r2SCAN+rVV10 predicts that GdGe16PTe30 (P1) (remark: the magnetic order is undecided) has a total spin moment of 7.00 μB/formula unit.
r2SCAN+U predicts that ScV2O6 (Cm) (remark: the magnetic order is undecided) has a magnetic moment per formula unit of 1.00 μB.
DFT (r2SCAN) predicts that CsLiCdTe2 (I-4m2) has a total magnetic moment of 0.00 μB/formula unit.
r2SCAN+rVV10 predicts that Ag2Ta2Se5 (P21/m) has a total magnetic moment of 0.00 μB per formula unit.
hybrid DFT (HSE06) gives Mg2AsN3 (Cmc21) a magnetic moment of 0.00 μB per formula unit.
r2SCAN+rVV10 predicts that AlZr3Ge2Te3 (Pmmn) has a net magnetic moment of 0.00 μB per formula unit.
DFT (r2SCAN) gives Li2NiN (P6/mmm) a magnetic moment of 0.00 μB/formula unit.
DFT (r2SCAN) gives Mn3MoN4 (Pmn21) a net magnetic moment per f.u. of 0.00 μ_B.
DFT (r2SCAN) predicts that Ac5Ni2Pd2In (P4/mbm) has a magnetic moment of 0.00 μB per formula unit.
r2SCAN+rVV10 predicts that manganese monouranate (R-3m) has a total spin moment of 0.00 μB/formula unit.
DFT (PBE) gives CoPtNi (Imm2) a total spin moment of 2.92 μB/formula unit.
DFT (PBEsol) gives Cu6ZnGe (P-6m2) a magnetic moment of 0.00 μB/formula unit.
r2SCAN+rVV10 predicts that Cs2Ni3Se4 (Fmmm) has a total magnetic moment of 0.00 μB per formula unit.
PBEsol+SOC predicts that FePd2Cu (I4/mmm) has a total spin moment per formula unit of 3.76 μB.
TM gives Fe5Ir (Amm2) (remark: doubtful) a magnetic moment of 0.34 μB per formula unit.
r2SCAN+U gives dimolybdenum pentoxide (C2/c) a net moment per formula unit of 0.00 μB.